DFT results

Compound; Symmetry; Method; Result
KNa₂B₃O₆; P2₁/c, #14; r2SCAN; "high-frequency relative permittivity 2.34; min. optical phonon freq. 49 cm-1; highest Γ-point phonon frequency including LO–TO splitting 1573 cm-1; polar coupling factor 1/ε(∞) − 1/ε(0) 0.286"
Rb2W4O13; P2; r2SCAN; "high-frequency relative permittivity 3.84; lowest optical phonon frequency ω_opt(Γ) 52 cm-1; highest Γ-point phonon frequency including LO–TO splitting 986 cm-1; mean polar phonon frequency 133 cm-1"
Na2Mg(CO3)2; R-3; r2SCAN; "high-frequency relative permittivity 2.41; min. optical phonon freq. 108 cm-1; highest Γ-point phonon frequency including LO–TO splitting 1591 cm-1; polar coupling factor 1/ε(∞) − 1/ε(0) 0.266"
Rb2HfF6; P-3m1; r2SCAN; "high-frequency relative permittivity 2.13; lowest optical phonon frequency ω_opt(Γ) 47 cm-1; highest Γ-point phonon frequency including LO–TO splitting 589 cm-1"